{"compound": "Zr2NiPt5", "space_group": "P4/mmm", "method": "r²SCAN", "total spin moment [μB per formula unit]": 0.00}
{"compound": "TmPd₆Si₄", "space_group": "#187", "method": "r²SCAN", "remark": "4f moments left out", "total spin moment [μB per formula unit]": 0.00}